Calculated properties

r2SCAN predicts that YZrB4 in P6/mmm has a unit-cell volume of 66.84 Å³ and a number of formula units Z of 1. PBEsol predicts that orthorhombic W2Cr3Si in Amm2 has a unit-cell volume of 154.0 Å³ and a number of formula units Z of 2. PBEsol gives tetragonal Zn2InSb2 in I4/mmm a unit-cell volume (10 atoms) of 237.0 Å³. PET-MAD-S 1.6 (machine-learned potential) gives tetragonal MgZrRuRh in P4/nmm a unit-cell volume of 128.8 Å³ and a number of formula units Z of 2. MACE-MPA-0 (machine-learned potential) gives cubic CP2 in Pa-3 a unit-cell volume (Z = 4) of 146.0 Å³. PET-OMAD-S (machine-learned potential) gives Ca5PdAg4 in P4/mmm a unit-cell volume (10 atoms) of 234.4 Å³. PBEsol predicts that cubic tricadmium diphosphide (Cd3P2) in Pn-3m has a unit-cell volume of 232.4 Å³, a number of atoms in the cell of 10 and a volume per atom of 23.24 Å³. HSE06 gives hexagonal BaNiZnH6 in P-6m2 a unit-cell volume (9 atoms) of 92.78 Å³. PET-OMat-S (machine-learned potential) gives monoclinic W3NbGeSi7 in Cm a unit-cell volume of 340.0 Å³ and a number of atoms in the cell of 24. PBE gives tetragonal AlInN2 in P4/nmm a unit-cell volume of 87.84 Å³ and a number of formula units Z of 2. r2SCAN gives hexagonal Ba2Ga3Si in P6/mmm a unit-cell volume (Z = 2) of 333.7 Å³. PBE+D3(BJ) gives Al4Te2SeS in P3m1 a unit-cell volume of 212.8 Å³, a number of atoms in the cell of 8 and a volume per atom of 26.60 Å³. LDA gives triclinic C4H12F4O2Se2Sn2 in P-1 a unit-cell volume of 272.5 Å³ and a number of atoms in the cell of 26. HSE06 gives AgBS2 in C2/c (remark: doubtful: it relaxed to a cell whose proportions differ from the given one's by over 8%) a unit-cell volume (16 atoms) of 342.6 Å³. r2SCAN gives trigonal lutetium(III) fluoride (LuF3) in P-3m1 a unit-cell volume (4 atoms) of 55.27 Å³. vdW-DF3-opt1 gives MgSc2Se in R-3m a unit-cell volume (hexagonal axes) of 267.9 Å³ and a number of formula units Z of 3. PET-OMat-S (machine-learned potential) gives wurtzite BP in P63mc a unit-cell volume (Z = 2) of 47.08 Å³. HSE06 predicts that trigonal Ag2InGaS4 in P-3m1 has a unit-cell volume of 178.8 Å³ and a number of formula units Z of 1. PET-OMAD-S (machine-learned potential) gives hexagonal Ni2Si3 in P6_3/mmc a unit-cell volume (Z = 2) of 127.4 Å³ and a volume per atom of 12.74 Å³. HSE06 gives In2Al2PAs3 in Cmm2 a unit-cell volume of 396.1 Å³, a number of formula units Z of 2 and a volume per atom of 24.76 Å³. r2SCAN+rVV10 gives monoclinic K3Be2F7 in C2 a unit-cell volume of 345.6 Å³, a number of atoms in the cell of 24 and a volume per atom of 14.40 Å³. MACE-MPA-0 (machine-learned potential) predicts that α-quartz silicon(IV) oxide has a unit-cell volume (Z = 3) of 120.3 Å³. PET-MAD-S 1.6+D3(BJ) (machine-learned potential) gives monoclinic C5H8Te3 in C2/c a unit-cell volume of 1013 Å³ and a number of formula units Z of 4. r2SCAN predicts that orthorhombic Ti10Si3B17 in Imma has a unit-cell volume (120 atoms) of 1117 Å³.